Calculated properties

Bi2O2(SO4) (C2/c, no. 15), point defect Cu_{i}; the study of a defect in HSE06 (with r2SCAN's lattice and size correction); defect's donor level by HSE06, below the conduction-band bottom: 0.96 eV; defect's acceptor level by HSE06, above the valence-band top: 3.11 eV; defect's deepest level by HSE06, from the nearer band edge: 1.39 eV
ZnAlSbTe (R3m, no. 160), point defect Y_{Zn}; the study of a defect in HSE06 (with r2SCAN+rVV10's lattice and size correction); defect's donor level by HSE06, below the conduction-band bottom: 0.31 eV; defect's acceptor level by HSE06, above the valence-band top: 1.74 eV; defect's deepest level by HSE06, from the nearer band edge: 0.31 eV